{"compound": "Ti-Co-Pd compound Ti6Co5Pd", "space_group": "Immm", "method": "r²SCAN", "Ti-3d N(EF) per eV per Ti atom": 1.09, "Co-3d N(EF) per eV per Co atom": 0.25, "Pd-4d N(EF) per eV per Pd atom": 0.41}
{"compound": "Zr2CoNi3Si4 (zirconium cobalt nickel silicide)", "space_group": "P-4m2", "method": "r²SCAN", "Zr-4d N(EF) per eV per Zr atom": 0.55, "Co-3d N(EF) per eV per Co atom": 0.40, "Ni-3d N(EF) per eV per Ni atom": 0.22, "Si-3p N(EF) per eV per Si atom": 0.13}